First-principles data

formula; space group; theory; remark; result
tetragonal HfVO4; I4_1md; MACE-MPA-0 (machine-learned potential); -; conventional cell volume (24 atoms) 278.5 Å³
rhombohedral NiPdO3; R-3; r²SCAN+rVV10; -; conventional cell volume (hexagonal axes, 30 atoms) 302.7 Å³
tetragonal Li2MgCdP2; P-4m2; PBEsol+D3(BJ); -; "conventional cell volume (6 atoms) 103.9 Å³; volume per atom 17.32 Å³"
ZrCoH3; Cmcm; r²SCAN+rVV10; doubtful; "conventional cell volume 158.0 Å³; number of atoms in the cell 20; volume per atom 7.902 Å³"
orthorhombic Ni6InSb; Pmm2; r²SCAN; -; "conventional cell volume 100.2 Å³; number of formula units Z 1"
MnNiGaO4; Imma; PBE+U; -; "conventional cell volume 306.0 Å³; number of atoms in the cell 28"
orthorhombic Ca3MgS2O2; Cmmm; LDA; -; "conventional cell volume 270.8 Å³; number of atoms in the cell 16"
tetragonal CuSnOS; P4/nmm; r²SCAN+rVV10; -; "conventional cell volume 157.8 Å³; number of formula units Z 2; volume per atom 19.72 Å³"
tetragonal PtPd3Au2; P4/mmm; r²SCAN+SOC; -; "conventional cell volume 94.45 Å³; number of atoms in the cell 6; volume per atom 15.74 Å³"
YFBr2; Immm; rVV10; -; "conventional cell volume (Z = 2) 227.0 Å³; volume per atom 28.38 Å³"
monoclinic RaBOF3; P2_1/c; r²SCAN; -; "conventional cell volume 331.0 Å³; number of formula units Z 4; volume per atom 13.79 Å³"
orthorhombic KFePdF6; Pmma; HSE; -; "conventional cell volume 273.8 Å³; number of atoms in the cell 18; volume per atom 15.21 Å³"
monoclinic LiV(HAsO4)(AsO4); Pc; r²SCAN+U; -; "conventional cell volume 295.1 Å³; number of atoms in the cell 26"
hexagonal Y5AlAs6; P-6m2; GGA-PBEsol; -; "conventional cell volume 339.6 Å³; number of atoms in the cell 12"
tetragonal Ni5AlAs; P4/mmm; r²SCAN; -; "conventional cell volume 82.90 Å³; number of atoms in the cell 7"
trigonal SnPb2SeTe2; P-3m1; GGA-PBEsol; -; "conventional cell volume 184.7 Å³; number of atoms in the cell 6"
Cs8AuTl6In5; R-3c; r²SCAN+rVV10; -; "conventional cell volume (hexagonal axes) 5117 Å³; number of atoms in the cell 120; volume per atom 42.64 Å³"
rhombohedral SnSiO3; R32; GGA-PBE; -; conventional cell volume (hexagonal axes, Z = 6) 346.1 Å³
hexagonal VFeSi; P-62m; r²SCAN; -; conventional cell volume (9 atoms) 110.2 Å³
orthorhombic Zr2TaNb2N5; Imm2; r²SCAN; -; "conventional cell volume 224.9 Å³; number of formula units Z 2"
orthorhombic Cd3ZnS4; Pmn2_1; HSE; -; "conventional cell volume 384.0 Å³; number of formula units Z 2"
CsSi; P-43n; r²SCAN; -; "conventional cell volume 2524 Å³; number of formula units Z 32; volume per atom 39.43 Å³"
tetragonal LaVS4; I4_1/a; optPBE-vdW; -; "conventional cell volume 579.7 Å³; number of formula units Z 4; volume per atom 24.15 Å³"
tetragonal Sc2SeI4; I4/mmm; optB88-vdW; -; conventional cell volume (14 atoms) 435.3 Å³
rhombohedral As2O3; R3m; SCAN+rVV10; -; "conventional cell volume (hexagonal axes) 265.3 Å³; number of atoms in the cell 15"
MgZn3S4; P-43m; r²SCAN; -; "conventional cell volume 162.6 Å³; number of formula units Z 1; volume per atom 20.33 Å³"
orthorhombic SrPd5In7; Imm2; r²SCAN; -; "conventional cell volume (26 atoms) 525.7 Å³; volume per atom 20.22 Å³"
tetragonal Ba4Hf3PbO12; P4/mmm; SevenNet-l3i5 (machine-learned potential); -; "conventional cell volume 305.0 Å³; number of atoms in the cell 20"
NaO2Cl; C2/c; r²SCAN; -; "conventional cell volume 235.6 Å³; number of atoms in the cell 16"
orthorhombic K4AuO; Cmcm; optB86b-vdW; -; "conventional cell volume 839.0 Å³; number of atoms in the cell 24"
rhombohedral CdAlBiTe; R3m; B3LYP; -; "conventional cell volume (hexagonal axes) 421.3 Å³; number of atoms in the cell 12; volume per atom 35.11 Å³"
orthorhombic Hf2ZrTaO8; Amm2; GGA-PBEsol; -; "conventional cell volume 259.9 Å³; number of atoms in the cell 24"